Computed values

* lithium phosphate monobasic (Pna21): r²SCAN first-order pressure coefficient of the electronic gap 96.0 meV/GPa, theoretical hydrostatic deformation potential of the gap (dE_g/dlnV) -3.24 eV, theoretical volume deformation potential of the minimum direct band gap -3.24 eV, bulk modulus B 33.7 GPa
* AuCuF6 (P21/c): r²SCAN first-order pressure coefficient of the electronic gap 53.4 meV/GPa, theoretical hydrostatic deformation potential of the gap (dE_g/dlnV) -1.38 eV, theoretical volume deformation potential of the minimum direct band gap -0.36 eV, normalized volume derivative of the magnetic moment, (V/M)(dM/dV) -1.07, bulk modulus B 25.9 GPa